{"compound": "monoclinic HfO2", "space_group": "P21/c", "system": "S on O's site next to W on Hf's site", "method": "HSE06", "remark": "some electrons of S_O–W_Hf(-4) may be the host's own; some electrons of W_Hf(-3) may be the host's own; a level of S_O–W_Hf may be missing", "binding energy (positive if they attract) (Fermi level at the conduction band's bottom) [eV]": 1.47}
{"compound": "Fe3CoSn8", "space_group": "P422", "method": "PBEsol", "remark": "doubtful", "lowest optical phonon at the zone centre (negative if imaginary) [cm⁻¹]": 74.35}
{"compound": "Pd3Sr2GeSb4", "space_group": "P-4m2", "system": "121Sb Mössbauer spectrum", "method": "r2SCAN", "mean isomer shift against InSb [mm/s]": -0.12}
{"compound": "BiGaAg2", "space_group": "R-3m", "method": "r2SCAN", "nearest neighbours (Ag–Ga) [Å]": 2.69, "nearest neighbours (Ag–Bi) [Å]": 3.11}
{"compound": "3R-CaGe2", "system": "electrons", "method": "r2SCAN with spin–orbit coupling", "remark": "The undoped crystal's own electrons and holes change the coefficient by 10 μV/K or more up to 10²¹ per cm³ at 300 K, up to 10²¹ at 600 K and up to 10²¹ at 900 K, and the second set's often at heavier doping and lower temperature too. Those values hang on the overlap, and on giving electrons and holes the same relaxation time. r2SCAN can close a real gap", "highest power factor over relaxation time (300 K) [×10¹⁰ W/(m K² s)]": 5.9, "highest power factor over relaxation time (600 K) [×10¹⁰ W/(m K² s)]": 24, "highest power factor over relaxation time (900 K) [×10¹⁰ W/(m K² s)]": 47}
{"compound": "Cu2BaSiSeS3", "space_group": "P1", "method": "r2SCAN", "electronic permittivity": 5.78, "ionic permittivity": 3.82, "refractive index": 2.40, "birefringence": 0.308, "reflectance below the gap": 0.170, "electronic polarisability [Å³ per formula unit]": 26.9}
{"compound": "Be2SeS", "space_group": "I-42d", "system": "V_S", "method": "r2SCAN with HSE06 band edges", "remark": "further charges may be stable", "unpaired electrons (charge +2)": 0.00, "unpaired electrons (charge +1)": 1, "unpaired electrons (charge 0)": 0.00}
{"compound": "SrCa3Pt", "space_group": "Cm", "method": "r2SCAN", "mean Bader basin volume (Sr) [Å³]": 31.4, "mean Bader basin volume (Ca) [Å³]": 29.9, "mean Bader basin volume (Pt) [Å³]": 54.8}
{"compound": "SnNi2Nb", "space_group": "Fm-3m", "method": "PBEsol", "lowest optical phonon at the zone centre (negative if imaginary) [cm⁻¹]": 119.1}
{"compound": "ScLa3S6", "space_group": "Pmc21", "system": "non-spin-polarized", "method": "r2SCAN+rVV10", "computed band gap [eV]": 0.7}
{"compound": "C7H7LaN2O8", "space_group": "P-1", "method": "r2SCAN+rVV10", "nearest neighbours (O–H) [Å]": 0.98, "nearest neighbours (C–H) [Å]": 1.08, "nearest neighbours (C–O) [Å]": 1.25, "nearest neighbours (C–N) [Å]": 1.33, "nearest neighbours (La–O) [Å]": 2.51}
{"compound": "Nd2(CN2)3", "space_group": "C2/m", "method": "r2SCAN", "remark": "4f levels left out", "computed least direct gap [eV]": 2.90}
{"compound": "CrPb2O5", "space_group": "C2/m", "method": "G0W0 from r2SCAN, with spin-orbit coupling where it matters, at 300 K", "density-of-states mass of the holes by G0W0 [mₑ]": 4.47}
{"compound": "VIn2MgO6", "space_group": "P1", "system": "temperature: 300 K", "method": "r2SCAN+U", "lattice thermal conductivity [W/(m K)]": 7.7, "isotopically pure lattice thermal conductivity [W/(m K)]": 7.8, "lattice thermal conductivity in 100 nm grains [W/(m K)]": 4.3, "lattice thermal diffusivity [mm²/s]": 2.7, "isochoric heat capacity [MJ/(m³ K)]": 2.83, "heat capacity weighted anharmonic linewidth percent of frequency": 2.1}
{"compound": "ZrAl3-type InPd3", "method": "PET-OMat-S (machine-learned potential)", "lowest optical phonon at the zone centre (negative if imaginary) [cm⁻¹]": 95.32}
{"compound": "Cs2Au2HfSe4", "space_group": "C222", "method": "HSE06", "computed smallest direct gap [eV]": 2.227}
{"compound": "BiSc2O2", "space_group": "I4/mmm", "method": "r2SCAN-L", "volume [Å³/atom]": 17}
{"compound": "C6H6LaNO8S", "space_group": "P-1", "method": "r2SCAN+rVV10", "volume [Å³/atom]": 11}
{"compound": "Ga3Ir2La3", "space_group": "Cmcm", "method": "r2SCAN", "width of hyperbolic range [eV]": 0.00, "mean interband ε2 from 800 to 2500 nm": 40}
{"compound": "VFe2O5", "space_group": "C2/c", "method": "derived from displacements and Berry phases for the dielectric response (r2SCAN+U)", "mean frequency of the polar vibrations [cm⁻¹]": 249}
{"compound": "MgCd5S2Te4", "space_group": "P3m1", "method": "PBEsol", "bulk modulus [GPa]": 45}
{"compound": "orthorhombic NaBF4", "system": "under 1.5 GPa", "method": "HSE06", "longest distance from F to its first shell of neighbours [Å]": 1.396, "change in volume [%]": -5.328}
{"compound": "PaPuN2Se", "space_group": "I4mm", "method": "r2SCAN", "hole mass (in the ab plane) [m_e]": 18, "hole mass (along c) [m_e]": 28}
{"compound": "SnNiZnO4", "space_group": "Imma", "system": "temperature: 600 K", "method": "r2SCAN+U", "lattice thermal conductivity (a) [W/(m K)]": 9.7, "lattice thermal conductivity (b) [W/(m K)]": 13, "lattice thermal conductivity (c) [W/(m K)]": 10}